Simulation summary

GGA-PBEsol gives SrAl2O4 in P21 (-1.5% biaxial strain in the (010) plane) a photon energy at which the absorption coefficient reaches 10 μm⁻¹ of 5.698 eV, a R at 589 nm of 7.771 %, a RI at 589 nm of 1.773, an extinction coefficient κ (λ = 589 nm) of 0.000, a RI at 193 nm of 2.188 and an extinction coefficient κ (λ = 193 nm) of 0.251. In experiments on unstrained SrAl2O4 (P21), the refractive index is 1.663 (at 589 nm, greatest principal value).
r²SCAN gives the (10-12) surface of Mn5Ge3 in P63/mcm (ending in Ge over Mn) a site-projected magnetic moment of the outermost Mn atoms of 3.75 μ_B.
r2SCAN + spin-orbit coupling gives FeNi9Si2 in P4/mmm, #123 a spin magnetization of 0.57 T.
BEEF-vdW predicts that Ag4Cd2InGa in Cmmm (remark: without LO-TO splitting) has a top zone-centre optical mode of 141 cm-1.